* K3AuC4N4 (R3c): r²SCAN0 unit cell volume (hexagonal axes) 1449 Å³, number of atoms in the cell 72
* Ca(O2)2 (C2/m): r²SCAN volume of the unit cell 128.6 Å³, number of atoms in the cell 10
* ScBi2AlO6 (R3): SevenNet-0 (machine-learned potential) cell volume V (hexagonal axes) 379.9 Å³, number of formula units Z 3
* Hf2Zn2Ga (P4/mbm): r²SCAN unit cell volume 172.2 Å³, number of formula units Z 2, volume per atom 17.22 Å³
* Mg2Pb4TeSSe4 (C2/m): PET-MAD-S 1.6 (machine-learned potential) unit cell volume (24 atoms) 647.4 Å³
* BaCu2Al (C2/m): HISS unit-cell volume 187.8 Å³, number of atoms in the cell 8
* SnGeSeTe (Pmn21): DFT-LDA cell volume V 207.0 Å³, number of formula units Z 2
* Ba2LaSbO6 (R-3): r²SCAN unit-cell volume (hexagonal axes) 484.9 Å³, number of atoms in the cell 30
* Cd3HgSe4 (Amm2): GGA-PBEsol unit-cell volume 455.0 Å³, number of atoms in the cell 16
* Mo4Cr3WMn4In4 (P-43m): r²SCAN (remark: doubtful) volume of the conventional unit cell 263.4 Å³, number of atoms in the cell 16
* Al3B3Sb4As2 (P3m1): PET-OMat-S (machine-learned potential) cell volume (12 atoms) 266.1 Å³
* MgCd2Zn2O5 (C2/m): GGA-PBE cell volume 231.2 Å³, number of atoms in the cell 20
* Zr3V (Fm-3m): GGA-PBE cell volume 334.3 Å³, number of atoms in the cell 16
* MoSbO4 (I41md): HSE unit cell volume 283.2 Å³, number of atoms in the cell 24
* C14 HfAl2 (P6_3/mmc): r²SCAN volume of the unit cell (Z = 4) 204.4 Å³
* Na2Lu2B2TeO10 (P2_1/c): r²SCAN unit-cell volume 396.4 Å³, number of formula units Z 2, volume per atom 11.66 Å³